DFT results

When ordered Cd0.5Zn0.5Se (Pmn21) is calculated with PET-OMAD-S (machine-learned potential), the conventional cell volume (8 atoms) is 200.9 Å³ and the volume per atom is 25.11 Å³.
We ran r2SCAN on Mn2Nb3Ru (P4/mmm) and found that its conventional cell volume (6 atoms) is 88.38 Å³.
We ran PBEsol on AgCuIn2S4 (Ama2) and found that its conventional cell volume is 710.3 Å³, its number of atoms in the cell is 32 and its volume per atom is 22.20 Å³.
When Pb4SSeTe2 (I4/mmm) is calculated with HSE06, the conventional cell volume is 1006 Å³ and the number of formula units Z is 4.
When alpha-calcium hydride is calculated with revPBE, the conventional cell volume is 147.4 Å³, the number of atoms in the cell is 12 and the volume per atom is 12.28 Å³.
When AsGeN2Sr6 (Pmn21) is calculated with r2SCAN, the conventional cell volume is 534.4 Å³, the number of formula units Z is 2 and the volume per atom is 26.72 Å³.
When Lu2BeB2C2 (Cmmm) is calculated with r2SCAN, the conventional cell volume is 166.7 Å³, the number of formula units Z is 2 and the volume per atom is 11.91 Å³.
When Au4PdTi (P21/m) is calculated with r2SCAN, the conventional cell volume is 200.6 Å³ and the number of formula units Z is 2.
We ran r²SCAN+rVV10 on AgBa9Cd4Sb9 (Pmc21) and found that its conventional cell volume is 1646 Å³ and its number of atoms in the cell is 46.
We ran r2SCAN on NbFe2B4 (Immm) and found that its conventional cell volume is 121.5 Å³ and its number of atoms in the cell is 14.
When Au5FeMnPt (Pmm2) is calculated with PET-OMat-S (machine-learned potential), the conventional cell volume (Z = 1) is 133.0 Å³ and the volume per atom is 16.63 Å³.
When trigonal magnesium antimonide is calculated with PET-OMAD-S (machine-learned potential), the conventional cell volume (Z = 1) is 128.5 Å³.
When ordered ZrMoSi1.5Ge0.5 (Pm) is calculated with PBE, the conventional cell volume (8 atoms) is 136.0 Å³.
When Ag6Si2O7 (silver pyrosilicate) (P2/c) is calculated with HSE06, the conventional cell volume is 419.4 Å³ and the number of formula units Z is 2.
When W3NbS7Se (P3m1) is calculated with GFN1-xTB (tight binding), the conventional cell volume is 205.5 Å³, the number of formula units Z is 1 and the volume per atom is 17.12 Å³.
When CuCo2O4 (copper cobaltite) (I41/amd) is calculated with r2SCAN, the conventional cell volume (Z = 4) is 256.8 Å³.
When ordered TiS1.5Se0.5 (P3m1) is calculated with PBE+D3(BJ), the conventional cell volume (6 atoms) is 114.0 Å³.
When AlAs3Ga2 (Cmc21) is calculated with GFN1-xTB (tight binding), the conventional cell volume is 557.0 Å³, the number of formula units Z is 4 and the volume per atom is 23.21 Å³.
We ran PET-OMAD-S (machine-learned potential) on InGa2P2Sb (P3m1) and found that its conventional cell volume is 145.8 Å³, its number of formula units Z is 1 and its volume per atom is 24.30 Å³.
When Cu2GaInMgS5 (Cm) is calculated with r²SCAN+D3(BJ), the conventional cell volume (20 atoms) is 401.6 Å³.
When Hg2SeTe (P3m1) is calculated with MACE-MPA-0 (machine-learned potential), the conventional cell volume is 136.2 Å³ and the number of atoms in the cell is 4.
We ran PET-OMat-S+D3(BJ) (machine-learned potential) on S3SeSnZr (P3m1) and found that its conventional cell volume is 138.1 Å³ and its number of atoms in the cell is 6.
When LuCuGa3 (I4mm) is calculated with BEEF-vdW, the conventional cell volume is 180.1 Å³ and the number of atoms in the cell is 10.
When CsRbAu2Te2Se4 (C2) is calculated with r2SCAN, the conventional cell volume (20 atoms) is 685.1 Å³ and the volume per atom is 34.26 Å³.